First-principles data

1. TiPtAl$_2$ (P4/mmm, tetragonal): PBEsol+DMFT γ 3.488 mJ/(mol K²)
2. Ca$_2$Fe$_2$Cu (Immm, orthorhombic): PBEsol+DMFT (remark: not the ground state) γ 155.65 mJ/(mol K²)
3. Ba$_8$Nb$_7$O$_{24}$ (P3m1, trigonal): r²SCAN energy above hull (E$_{hull}$) 32 meV atom⁻¹, cohesion energy 6.46 eV/atom, electronic DOS g(E$_F$) 0.13 per eV per atom, Sommerfeld constant without mass enhancement 11.7 mJ/(mol K²), density 6.27 g/cc
4. La$_3$Ni$_6$P$_5$ (Pmmn, orthorhombic): r²SCAN energy above hull (E$_{hull}$) 87 meV atom⁻¹, cohesion energy 5.05 eV/atom, electronic DOS g(E$_F$) 0.67 per eV per atom, Sommerfeld constant without mass enhancement 22.0 mJ/(mol K²), density 6.87 g/cc